compound & symmetry & functional & result \\
\hline
Ta5Ga3N & P6_3/mcm, No. 193 & DFT-r2SCAN & unit cell volume 269.1 Å³; number of atoms in the cell 18 \\
Nb3Co2Ga & Fd-3m & DFT-r2SCAN & cell volume V (96 atoms) 1432 Å³; volume per atom 14.92 Å³ \\
TaNiBe & Cmcm & DFT-r2SCAN & cell volume (Z = 8) 287.5 Å³; volume per atom 11.98 Å³ \\
Ca2(O2)F2 & Cmce, No. 64 & DFT-r2SCAN & volume of the unit cell 298.1 Å³; number of atoms in the cell 24; volume per atom 12.42 Å³ \\
niobium nitride & I4_1md, No. 109 & r2SCAN+D3(BJ)-ATM & conventional cell volume 86.42 Å³; number of atoms in the cell 8 \\
SrCa3TeS3 & Amm2 & r2SCAN+D3(BJ)-ATM & unit cell volume 419.1 Å³; number of formula units Z 2 \\
HfTi3Zn8 & P3m1, No. 156 & DFT-r2SCAN & cell volume V 181.3 Å³; number of formula units Z 1 \\
Zr2Al & Cmcm, No. 63 & DFT-PBEsol & volume of the conventional unit cell (Z = 4) 239.4 Å³ \\
GeSb2S4 & R3m, No. 160 & vdW-DF-cx & unit cell volume (hexagonal axes, Z = 3) 475.4 Å³; volume per atom 22.64 Å³ \\
NbFe2Co4Al & P4/mmm, No. 123 & DFT-r2SCAN & volume of the conventional unit cell 98.48 Å³; number of atoms in the cell 8 \\
BaHTeI & P63mc & SevenNet-0 (machine-learned potential) & unit cell volume (8 atoms) 313.8 Å³; volume per atom 39.23 Å³ \\
hexagonal sodium bismuth fluoride & - & DFT-r2SCAN & cell volume 235.8 Å³; number of formula units Z 3 \\
CsRbSnI6 & F-43m, No. 216 & PBE+D3(BJ) & volume of the unit cell 1550 Å³; number of formula units Z 4 \\
Mo2C & I4/mcm & DFT-r2SCAN & cell volume 140.6 Å³; number of formula units Z 4 \\
B2NP & R3m, No. 160 & DFT-PBEsol & unit cell volume (hexagonal axes) 104.5 Å³; number of atoms in the cell 12 \\
TaNb2WO6 & R3, No. 146 & DFT (LDA) & unit cell volume (hexagonal axes, Z = 3) 326.6 Å³ \\
SrMn3O4 & P-43m, No. 215 & r2SCAN+U & unit cell volume 119.3 Å³; number of atoms in the cell 8 \\
Ba2Cu3O5 & Cmmm, No. 65 & DFT-r2SCAN & unit cell volume (Z = 2) 298.8 Å³; volume per atom 14.94 Å³ \\
CaC2 & Immm & DFT-r2SCAN & unit cell volume (12 atoms) 126.1 Å³; volume per atom 10.51 Å³ \\
KCu8Se8 & Cmmm, No. 65 & r2SCAN+rVV10 & unit cell volume (Z = 2) 712.0 Å³ \\
Tl2VCS & P-6m2, No. 187 & DFT-PBEsol & unit-cell volume (Z = 1) 96.88 Å³ \\
Ta2WN3 & P-62m, No. 189 & PET-MAD-S 1.6 (machine-learned potential) & cell volume V 67.23 Å³; number of formula units Z 1; volume per atom 11.21 Å³ \\
MgSn3Zn2O6 & P4mm, No. 99 & r2SCAN+rVV10 & cell volume 200.7 Å³; number of atoms in the cell 12 \\
Nb2CrPt9 & P4/mmm, No. 123 & DFT-r2SCAN & unit cell volume 185.8 Å³; number of formula units Z 1 \\